Simulation summary

Pb$_{3}$BiV$_{3}$O$_{12}$ in No. 9 by B3LYP → computed lowest direct bandgap 4.36 eV
TiVMnN in No. 107 by r²SCAN → average partial charge on titanium by Bader partitioning 1.57 e, average partial charge on vanadium by Bader partitioning 0.61 e, average partial charge on manganese by Bader partitioning -0.37 e, average partial charge on nitrogen by Bader partitioning -1.82 e
MnPt in No. 38 by PBEsol (remark: not the ground state) → ΔH$_{f}$ -0.11 eV/atom
In$_{0.64}$W$_{0.2}$Zn$_{0.16}$O$_{1.72}$ glass by r²SCAN (remark: a learned potential made the glass) → static dielectric constant 18.906
Al$_{5}$As$_{3}$S$_{3}$ in No. 25, S-on-Al antisite (SAl), 1a (0, 0, 0) by r2SCAN with HSE06 band edges → donor level (+1/0) above E$_{v}$ 0.75 eV, donor level (+1/0) below E$_{c}$ 1.56 eV, acceptor level (0/−1) above E$_{v}$ 1.21 eV, acceptor level (0/−1) below E$_{c}$ 1.10 eV, transition level (−1/−3) above E$_{v}$ 2.00 eV, transition level (−1/−3) below E$_{c}$ 0.31 eV
YCo$_{9}$Al$_{2}$ in No. 127 by r²SCAN → principal component of the electric field gradient at the yttrium site -3.24 ×10²¹ V/m², η$_{Q}$(Y) 0.00, principal component of the electric field gradient at the aluminum site -0.85 ×10²¹ V/m², η$_{Q}$(Al) 0.39, modulus of the aluminum nuclear quadrupole coupling e²Qq/h 3.00 MHz, maximum aluminum nuclear quadrupole resonance (NQR) frequency 0.875 MHz
monoclinic ZrO2 in P21/c, Ca on Zr's site next to interstitial H by HSE06 (remark: the host may rearrange around Ca_Zr–H_i(+1)) → net spin magnetic moment m$_{s}$ at defect charge +1 0 Bohr magnetons
NiVO$_{4}$ in No. 15 by r²SCAN → modulus of elasticity in shear 55.8 GPa, Young's modulus of elasticity 141 GPa
Sr$_{4}$PtAg in No. 123 by r²SCAN → bare Drude plasma energy 3.10 eV, smallest principal value of unscreened ħω_p 3.03 eV, energy of the lowest plasmon mode 2.98 eV, transparency bandwidth above the plasmon resonance 0.00 eV, −ε$_{1}$/ε$_{2}$ at 633 nm 1.2, solar absorptance at zero transmittance 38 %
Ba$_{7}$Ag$_{2}$Bi in No. 36 by r2SCAN+rVV10 → magnetization M 0.00 μB per atom
ZrSeS$_{2}$ in No. 11, T/K = 300 by r2SCAN+rVV10 → cutoff frequency for 50% of the phonon heat transport in 100 nm grains 82 cm^-1, cutoff frequency for 90% of the phonon heat transport in 100 nm grains 178 cm^-1
Fe3Co2Ir in Cmmm by r²SCAN → ρλ along the worst axis 13.7 ×10⁻¹⁶ Ω m², charge-current spin polarization P$_{j}$ 53 %